| crystal | symmetry | functional | result |
|---|---|---|---|
| Cu₃TiO₄ | Pnnm | r2SCAN+U | principal EFG component V_zz at the Ti site -2.66 ×10²¹ V/m²; (V_xx − V_yy)/V_zz at the Ti site 0.45; magnitude of C_Q(Ti) 15.9 MHz; highest NQR transition frequency for Ti 3.33 MHz |
| Cs₄Ag₃SrF₁₂ | Im3̄m | r²SCAN | principal EFG component V_zz at the Cs site 5.33 ×10²¹ V/m²; (V_xx − V_yy)/V_zz at the Cs site 0.00; magnitude of C_Q(Cs) 0.442 MHz; highest NQR transition frequency for Cs 0.095 MHz; principal EFG component V_zz at the Ag site 4.04 ×10²¹ V/m²; (V_xx − V_yy)/V_zz at the Ag site 0.00 |
| FeScO₂Cl₂ | Pmm2 | r2SCAN+U+rVV10 | principal EFG component V_zz at the Fe site 3.25 ×10²¹ V/m²; (V_xx − V_yy)/V_zz at the Fe site 0.68; principal EFG component V_zz at the Sc site -2.84 ×10²¹ V/m²; (V_xx − V_yy)/V_zz at the Sc site 0.37; magnitude of C_Q(Sc) 15.1 MHz; highest NQR transition frequency for Sc 3.19 MHz |
| BaMgInSn2 | I-4m2 | r²SCAN | principal EFG component V_zz at the Ba site 4.36 ×10²¹ V/m²; (V_xx − V_yy)/V_zz at the Ba site 0.00; magnitude of C_Q(Ba) 24.9 MHz; highest NQR transition frequency for Ba 12.4 MHz; principal EFG component V_zz at the Mg site -0.44 ×10²¹ V/m²; (V_xx − V_yy)/V_zz at the Mg site 0.00 |
| Mg7In12Ga | R-3 | r²SCAN | principal EFG component V_zz at the Ga site 5.94 ×10²¹ V/m²; (V_xx − V_yy)/V_zz at the Ga site 0.00; magnitude of C_Q(Ga) 24.6 MHz; highest NQR transition frequency for Ga 12.3 MHz |
| SrLa₂Au₂ | P4/mbm | r²SCAN | principal EFG component V_zz at the Sr site 6.02 ×10²¹ V/m²; (V_xx − V_yy)/V_zz at the Sr site 0.00; magnitude of C_Q(Sr) 44.4 MHz; highest NQR transition frequency for Sr 7.40 MHz; principal EFG component V_zz at the La site 6.55 ×10²¹ V/m²; (V_xx − V_yy)/V_zz at the La site 0.57 |
| Sc₂ZrRu₃Ge₃ | Amm2 | r²SCAN | principal EFG component V_zz at the Sc site -1.08 ×10²¹ V/m²; (V_xx − V_yy)/V_zz at the Sc site 0.48; magnitude of C_Q(Sc) 5.77 MHz; highest NQR transition frequency for Sc 1.21 MHz; principal EFG component V_zz at the Zr site -2.30 ×10²¹ V/m²; (V_xx − V_yy)/V_zz at the Zr site 0.33 |
| InTiTe₂ | P3̄m1 | r2SCAN+rVV10 | principal EFG component V_zz at the In site -0.97 ×10²¹ V/m²; (V_xx − V_yy)/V_zz at the In site 0.00; magnitude of C_Q(In) 18.1 MHz; highest NQR transition frequency for In 3.01 MHz; principal EFG component V_zz at the Ti site -1.60 ×10²¹ V/m²; (V_xx − V_yy)/V_zz at the Ti site 0.00 |
| KNaCl₂ | R3̄m | r2SCAN+rVV10 | principal EFG component V_zz at the K site -1.11 ×10²¹ V/m²; (V_xx − V_yy)/V_zz at the K site 0.00; magnitude of C_Q(K) 1.61 MHz; highest NQR transition frequency for K 0.806 MHz; principal EFG component V_zz at the Na site 0.26 ×10²¹ V/m²; (V_xx − V_yy)/V_zz at the Na site 0.00 |
| La2Ga5Al | Amm2 | r²SCAN | principal EFG component V_zz at the Al site -0.41 ×10²¹ V/m²; (V_xx − V_yy)/V_zz at the Al site 0.20; magnitude of C_Q(Al) 1.44 MHz; highest NQR transition frequency for Al 0.429 MHz |
| Sc₂Zn₁₆Si | R3m | r²SCAN | principal EFG component V_zz at the Si site -5.10 ×10²¹ V/m²; (V_xx − V_yy)/V_zz at the Si site 0.00 |
| Li₂TlGaO₄ | I4̄2m | r²SCAN | principal EFG component V_zz at the Li site 0.08 ×10²¹ V/m²; (V_xx − V_yy)/V_zz at the Li site 0.00; magnitude of C_Q(Li) 0.077 MHz; highest NQR transition frequency for Li 0.039 MHz; principal EFG component V_zz at the Tl site 18.9 ×10²¹ V/m²; (V_xx − V_yy)/V_zz at the Tl site 0.00 |
| Cs8Au5I | I-4 | r²SCAN | principal EFG component V_zz at the I site 1.52 ×10²¹ V/m²; (V_xx − V_yy)/V_zz at the I site 0.00; magnitude of C_Q(I) 25.3 MHz; highest NQR transition frequency for I 7.59 MHz |
| Sr₂FeScAsO₃ | P4/nmm | r²SCAN | principal EFG component V_zz at the Fe site -1.48 ×10²¹ V/m²; (V_xx − V_yy)/V_zz at the Fe site 0.90; principal EFG component V_zz at the Sc site 6.01 ×10²¹ V/m²; (V_xx − V_yy)/V_zz at the Sc site 0.07; magnitude of C_Q(Sc) 32.0 MHz; highest NQR transition frequency for Sc 6.85 MHz |
| Zr6PdBi2 | P-62m | r²SCAN | principal EFG component V_zz at the Pd site 14.7 ×10²¹ V/m²; (V_xx − V_yy)/V_zz at the Pd site 0.00; magnitude of C_Q(Pd) 234 MHz; highest NQR transition frequency for Pd 70.3 MHz; principal EFG component V_zz at the Bi site 5.16 ×10²¹ V/m²; (V_xx − V_yy)/V_zz at the Bi site 0.00 |
| (NH₄)₂Cu(PO₃F)₂·2H₂O | C2/m | r2SCAN+U+rVV10 | principal EFG component V_zz at the N site -0.88 ×10²¹ V/m²; (V_xx − V_yy)/V_zz at the N site 0.80; magnitude of C_Q(N) 0.436 MHz; highest NQR transition frequency for N 0.415 MHz; principal EFG component V_zz at the Cu site -25.0 ×10²¹ V/m²; (V_xx − V_yy)/V_zz at the Cu site 0.06 |
| TiNiIr2 | P4/mmm | r²SCAN | principal EFG component V_zz at the Ti site -1.58 ×10²¹ V/m²; (V_xx − V_yy)/V_zz at the Ti site 0.00; magnitude of C_Q(Ti) 9.45 MHz; highest NQR transition frequency for Ti 2.02 MHz; principal EFG component V_zz at the Ni site 1.37 ×10²¹ V/m²; (V_xx − V_yy)/V_zz at the Ni site 0.00 |
| HoCo₂In | Pmma | r²SCAN | principal EFG component V_zz at the In site 5.03 ×10²¹ V/m²; (V_xx − V_yy)/V_zz at the In site 0.25; magnitude of C_Q(In) 93.9 MHz; highest NQR transition frequency for In 15.6 MHz |
| SrRh2SiP | I4mm | r²SCAN | principal EFG component V_zz at the Sr site -3.00 ×10²¹ V/m²; (V_xx − V_yy)/V_zz at the Sr site 0.00; magnitude of C_Q(Sr) 22.1 MHz; highest NQR transition frequency for Sr 3.69 MHz; principal EFG component V_zz at the Rh site -2.04 ×10²¹ V/m²; (V_xx − V_yy)/V_zz at the Rh site 0.09 |
| C4H18Cl4CoN8O4 | P21/c | r2SCAN+rVV10 | principal EFG component V_zz at the Co site -20.1 ×10²¹ V/m²; (V_xx − V_yy)/V_zz at the Co site 0.09; magnitude of C_Q(Co) 204 MHz; highest NQR transition frequency for Co 43.8 MHz |
| Cs₄Ca₃InCl₁₂ | Im3̄m | r2SCAN+rVV10 | principal EFG component V_zz at the Cs site 0.076 ×10²¹ V/m²; (V_xx − V_yy)/V_zz at the Cs site 0.02; magnitude of C_Q(Cs) 0.0063 MHz; highest NQR transition frequency for Cs 0.0014 MHz; principal EFG component V_zz at the Ca site 0.081 ×10²¹ V/m²; (V_xx − V_yy)/V_zz at the Ca site 0.01 |
| NH₄B₁₁O₁₆(OH)₂ | C2/c | r2SCAN+rVV10 | principal EFG component V_zz at the N site -0.57 ×10²¹ V/m²; (V_xx − V_yy)/V_zz at the N site 0.48; magnitude of C_Q(N) 0.280 MHz; highest NQR transition frequency for N 0.244 MHz |
| KHSeO3 | P-1 | r²SCAN | principal EFG component V_zz at the K site 0.80 ×10²¹ V/m²; (V_xx − V_yy)/V_zz at the K site 0.61; magnitude of C_Q(K) 1.17 MHz; highest NQR transition frequency for K 0.621 MHz; principal EFG component V_zz at the H site 2.86 ×10²¹ V/m²; (V_xx − V_yy)/V_zz at the H site 0.13 |
| Ac6MgGe2S14 | P3 | r2SCAN+rVV10 | principal EFG component V_zz at the Mg site 0.24 ×10²¹ V/m²; (V_xx − V_yy)/V_zz at the Mg site 0.00; magnitude of C_Q(Mg) 1.15 MHz; highest NQR transition frequency for Mg 0.346 MHz |
| GaZr₆N₄ | Cmcm | r²SCAN | principal EFG component V_zz at the Ga site 4.07 ×10²¹ V/m²; (V_xx − V_yy)/V_zz at the Ga site 0.05; magnitude of C_Q(Ga) 16.8 MHz; highest NQR transition frequency for Ga 8.41 MHz |
| Zr₅InSn₃ | P6₃/mcm | r²SCAN | principal EFG component V_zz at the In site 5.44 ×10²¹ V/m²; (V_xx − V_yy)/V_zz at the In site 0.00; magnitude of C_Q(In) 101 MHz; highest NQR transition frequency for In 16.9 MHz; principal EFG component V_zz at the Sn site -6.40 ×10²¹ V/m²; (V_xx − V_yy)/V_zz at the Sn site 0.83 |
| HgZn2Br6 | C2/c | r2SCAN+rVV10 | principal EFG component V_zz at the Zn site -1.85 ×10²¹ V/m²; (V_xx − V_yy)/V_zz at the Zn site 0.88; magnitude of C_Q(Zn) 5.45 MHz; highest NQR transition frequency for Zn 1.47 MHz |
| YMg₉Cu₃ | C2/m | r²SCAN | principal EFG component V_zz at the Y site -0.88 ×10²¹ V/m²; (V_xx − V_yy)/V_zz at the Y site 0.28 |
| PbAlO(BO3) | Pbcn | r²SCAN | principal EFG component V_zz at the Pb site -25.9 ×10²¹ V/m²; (V_xx − V_yy)/V_zz at the Pb site 0.93; principal EFG component V_zz at the B site 2.62 ×10²¹ V/m²; (V_xx − V_yy)/V_zz at the B site 0.06; magnitude of C_Q(B) 2.57 MHz; highest NQR transition frequency for B 1.29 MHz |
| LaSiP | Cmcm | r²SCAN | principal EFG component V_zz at the P site 5.00 ×10²¹ V/m²; (V_xx − V_yy)/V_zz at the P site 0.15 |
| CaTi₂Pt₂ | I4/mmm | r²SCAN | principal EFG component V_zz at the Ca site 1.69 ×10²¹ V/m²; (V_xx − V_yy)/V_zz at the Ca site 0.00; magnitude of C_Q(Ca) 1.66 MHz; highest NQR transition frequency for Ca 0.357 MHz; principal EFG component V_zz at the Ti site 3.36 ×10²¹ V/m²; (V_xx − V_yy)/V_zz at the Ti site 0.00 |
| Ca₂Pt₂In₃Ge | Cm | r²SCAN | principal EFG component V_zz at the Ge site 7.91 ×10²¹ V/m²; (V_xx − V_yy)/V_zz at the Ge site 0.54; magnitude of C_Q(Ge) 37.5 MHz; highest NQR transition frequency for Ge 6.10 MHz |